DFT results

At the r2SCAN level, YTiO3 (Pm-3m) shows a volume of the conventional unit cell (Z = 1) of 57.48 Å³. At the r²SCAN+D4 level, ThZrIr2Sb2 (Pmn2_1) shows a volume of the conventional unit cell (Z = 2) of 277.7 Å³. At the r²SCAN+rVV10 level, ScTh4O4S5 (I4/mmm) shows a volume of the conventional unit cell of 512.4 Å³ and a number of formula units Z of 2. At the PBE level, PbSrGe2O6 (P4/mmm) shows a volume of the conventional unit cell of 116.4 Å³, a number of atoms in the cell of 10 and a volume per atom of 11.64 Å³.